Within HSE, a chromium interstitial in sinoite (Si₂ON₂) (remark: further charges may be stable) is found to have an emission linewidth at 300 K for electron capture by the +2 charge state of 0.79 eV. ScRh2Pt (space group P4/mmm) was studied in r²SCAN, where its density of states at the Fermi level with spin-orbit coupling equals 0.79 per eV per atom and its binding energy per atom relative to free atoms (SOC included) equals 5.74 eV per atom. Within r2SCAN+U, Tl2Co(SeO4)2·6H2O (space group P21/c) is found to have a Co magnetic moment of 2.64 μB. Within SevenNet-l3i5 (machine-learned potential), Cu₂CdSe₄ (space group #88) (remark: doubtful: it relaxed to a cell whose proportions differ from the given one's by over 8%) is found to have a heat of formation of -0.14 eV per atom. Within r²SCAN, TaNb(210) surface (space group #221) is found to have a γ_surf of 2.55 J m⁻². Within GGA-PBEsol, Mo₃Rh₂Cu₃ (space group #115) is found to have a lowest zone-centre optic mode frequency (negative when imaginary) of 113.1 1/cm, an e-ph resistivity at 300 K (I ∥ ab) of 33.78 μΩ-cm, a ρ_c (phonon-limited, 300 K) of 39.68 μΩ-cm, a total EPC strength λ of 0.546 and an electronic mean free path at T = 300 K of 3.502 nm. Nd₂S₃ (space group #62) was studied in r²SCAN, where its bulk modulus B equals 80 GPa. Within LDA, CaMnSb₂ (space group #129) (+3% biaxial strain in the (001) plane) is found to have a net magnetic moment μ of 0.00 Bohr magnetons per atom.